Computed values

Calculations on a 2D form of MoSTe (space group Cm, No. 8) (2-layer-thick film) with PET-OMAD-S+D3(BJ) (machine-learned potential) yield a cleavage energy of 0.9 J/m².